Computed values

Calculations on Y₅BiSb₄ (space group I4/m, No. 87) with DFT (r2SCAN) yield a magnetic moment per formula unit of 0.00 μB.

With r2SCAN+rVV10, we obtain for LiMgVO₄ (space group Cmcm, No. 63) a magnetic moment per formula unit of 0.00 μB.

With r2SCAN+rVV10, we obtain for NH₄VCl₃ (space group P3̄, No. 147) a magnetic moment per formula unit of 0.00 μB.

Calculations on Lu₂Co₁₁Zn₆ (space group R3̄m, No. 166) with DFT (r2SCAN) yield a magnetic moment per formula unit of 17.97 μB.

Calculations on Cu3Ge4O10(OH)2 (space group P-1) with r2SCAN+U+rVV10 (remark: the magnetic order is undecided) yield a magnetic moment per formula unit of 1.00 μB.

Calculations on CaMn₂F₁₀ (space group C2, No. 5) with PBE+U (remark: other calculations of this phase find no net moment) yield a magnetic moment per formula unit of 6.01 μB.

With rVV10, we obtain for Cr₂Br₇Cl (space group Cm, No. 8) (remark: another spin order may be lower) a magnetic moment per formula unit of 4.0 μB.

Calculations on Ba5Ta2O10 (space group C2/m) with DFT (r2SCAN) yield a magnetic moment per formula unit of 0.00 μB.

With r2SCAN+rVV10, we obtain for Sb₂P₂TeO₈(PO₄)₂(P₂O₇) (space group R3̄, No. 148) a magnetic moment per formula unit of 0.00 μB.

With DFT (r2SCAN), we obtain for Mn₂CuAl (space group Fm3̄m, No. 225) a magnetic moment per formula unit of 0.00 μB.

Calculations on MgMnB₄ (space group Cmmm, No. 65) with DFT (r2SCAN) yield a magnetic moment per formula unit of 0.00 μB.

Calculations on Mn₃Co₄Si (space group P4/mmm, No. 123) with SOGGA (remark: another spin order may be lower) yield a magnetic moment per formula unit of 12.97 μB.

With DFT (r2SCAN), we obtain for FeAl₁₅C₁₂ (space group R3m, No. 160) a magnetic moment per formula unit of 0.00 μB.

Calculations on V₂Fe₃Ni₃ (space group Pmmm, No. 47) with DFT-PBEsol (remark: doubtful) yield a magnetic moment per formula unit of 3.52 μB.

With hybrid DFT (HSE06), we obtain for BaVMnP₂ (space group I4̄m2, No. 119) (remark: doubtful; another spin order may be lower) a magnetic moment per formula unit of 2.0 μB.

Calculations on 1T-CrTe2 (space group P-3m1) with DFT (LDA) yield a magnetic moment per formula unit of 2.33 μB.

Calculations on SrBeF4 (space group Cmcm) with DFT (r2SCAN) yield a magnetic moment per formula unit of 0.00 μB.

With PBE+U, we obtain for SrMn4AlO7 (space group Cmc21) (remark: another spin order may be lower) a magnetic moment per formula unit of 1.00 μB.

Calculations on K₃Na₂Lu₇O₁₃ (space group Pmn2₁, No. 31) with r2SCANh yield a magnetic moment per formula unit of 0.00 μB.

With DFT (r2SCAN), we obtain for LiCuMn₅Te₈ (space group P4̄2m, No. 111) a magnetic moment per formula unit of 21.0 μB.

With DFT (r2SCAN), we obtain for NaY2SeS2 (space group P63/mmc) a magnetic moment per formula unit of 0.00 μB.

With DFT (r2SCAN), we obtain for CaAg4MgO4 (space group P63/mmc) a magnetic moment per formula unit of 0.00 μB.

Calculations on Fe₃PdC (space group Pm3̄m, No. 221) with AM05+SOC yield a magnetic moment per formula unit of 7.65 μB.

Calculations on BaSe₂S (space group P4̄2₁m, No. 113) with DFT (r2SCAN) yield a magnetic moment per formula unit of 0.00 μB.

Calculations on triiron silicide (space group Pm3̄n, No. 223) with revTPSS yield a magnetic moment per formula unit of 6.50 μB.

With DFT (r2SCAN), we obtain for Sr₂Y₂CP₂ (space group P4/mmm, No. 123) (remark: the magnetic order is undecided) a magnetic moment per formula unit of 0.1 μB.

Calculations on Li2ZrS3 (space group C2/m) with r2SCAN+rVV10 yield a magnetic moment per formula unit of 0.00 μB.

Calculations on NiTi₂O₅ (space group Cmcm, No. 63) with r2SCAN+U yield a magnetic moment per formula unit of 0.00 μB.

With DFT (r2SCAN), we obtain for GdTiTaO6 (space group P212121) (remark: the magnetic order is undecided) a magnetic moment per formula unit of 0.00 μB.

With DFT-PBEsol, we obtain for Sr₂Ba₂IrRhO₈ (space group Amm2, No. 38) (remark: another spin order may be lower) a magnetic moment per formula unit of 1.27 μB.

Calculations on WReSiB (space group I41/amd) with DFT (r2SCAN) yield a magnetic moment per formula unit of 0.00 μB.

With optB86b-vdW, we obtain for CrRu₂Pb (space group R3̄m, No. 166) a magnetic moment per formula unit of 0.00 μB.